- Sr3P4O13 (P-1): DFT (r2SCAN) elastic modulus c24 17.0 GPa, elastic modulus c25 -8.8 GPa, elastic modulus c26 -11.6 GPa, elastic modulus c34 -10.1 GPa, elastic modulus c35 -10.2 GPa, elastic modulus c36 5.7 GPa
- Na2MgPuCl8 (sodium magnesium plutonium chloride) (P2/m, monoclinic): r2SCAN+rVV10 site-projected magnetic moment of Pu 3.87 μB
- ZnFeF4 (zinc iron fluoride) (Cmmm, orthorhombic): r2SCAN+U E above hull 7 meV/atom, crystallographic density Dx 4.60 g/cm³
- Cs2ThPbSeS3 (Pm): DFT-PBEsol θD from elastic constants 194.4 K